First-principles data

VNa₃B₆O₁₃ (P2₁2₁2₁) was studied in BEEF-vdW (remark: it relaxed far from the starting structure), where its conventional cell volume (Z = 4) equals 1033 Å³.
Within rSCAN, rock-salt TaN is found to have a cell volume of 84.71 Å³ and a number of formula units Z of 4.
WHf₄Se₈Te₂ (P3m1) was studied in rev-vdW-DF2, where its cell volume V equals 371.5 Å³ and its number of atoms in the cell equals 15.
Al₂Zr (P6/mmm) was studied in LDA, where its unit cell volume (Z = 1) equals 52.00 Å³.